Computed values

At the r²SCAN+D3(BJ) level, InSbS3 [No. 156] shows a unit-cell volume of 117.0 Å³ and a number of atoms in the cell of 5.
At the PBEsol level, SnGeO4 [I-4] shows a cell volume of 224.2 Å³ and a number of formula units Z of 2.
At the PET-MAD-S 1.6+D3(BJ) (machine-learned potential) level, radium strontium sulfide (RaSrS2) [No. 166] shows a unit cell volume (hexagonal axes) of 370.9 Å³ and a number of formula units Z of 3.
According to r²SCAN+rVV10, NaWOF2 [No. 33] has a unit cell volume of 244.6 Å³ and a number of formula units Z of 4.
According to LDA, NbFeSb (niobium iron antimonide) [No. 216] has a unit cell volume of 199.8 Å³, a number of formula units Z of 4 and a volume per atom of 16.65 Å³.
At the LDA level, CuAu-ordered InGaSb2 shows a cell volume of 122.9 Å³ and a number of formula units Z of 1.
According to PBEsol, cadmium copper sulfide (CdCuS2) [No. 156] has a cell volume V (4 atoms) of 81.68 Å³ and a volume per atom of 20.42 Å³.
At the r²SCAN level, TlAgO(SeO4) [No. 15] shows a volume of the conventional unit cell (32 atoms) of 471.7 Å³ and a volume per atom of 14.74 Å³.
According to PBE+U, Li2ZnOSe [No. 123] has a unit-cell volume (5 atoms) of 64.62 Å³.
At the r²SCAN level, barium yttrium copper oxide (BaYCuO3) [No. 62] shows a volume of the conventional unit cell of 421.0 Å³ and a number of atoms in the cell of 24.
According to PBEsol, NbIr2 [I41/amd] has a unit cell volume of 188.8 Å³ and a number of atoms in the cell of 12.
According to r²SCAN+rVV10, Zn11InTe8Se4 [No. 1] has a unit cell volume of 1284 Å³ and a number of formula units Z of 2.
At the PBEsol level, niobium vanadium nitride (NbVN2) [No. 123] shows a unit cell volume (4 atoms) of 38.41 Å³.
According to r²SCAN, praseodymium molybdenum nitride (PrMoN2) [No. 62] has a volume of the conventional unit cell (16 atoms) of 216.5 Å³ and a volume per atom of 13.53 Å³.
At the PBEsol level, LaPdIn4Ga2 [P4/mmm] shows a unit cell volume of 177.2 Å³ and a number of formula units Z of 1.
At the PBE+D3(BJ) level, cadmium tin oxide (CdSnO2) [No. 99] shows a conventional cell volume of 68.10 Å³ and a number of atoms in the cell of 4.